DFT results

GaLiGe$_2$Si$_5$As$_2$ (P1, No. 1) | r2SCAN+rVV10 | volume of the unit cell (33 atoms) 697.9 Å³
molybdenum(III) sulfide (Mo$_2$S$_3$) (P2$_1$/m, No. 11) | r2SCAN0 | volume of the unit cell 165.2 Å³ | number of formula units Z 2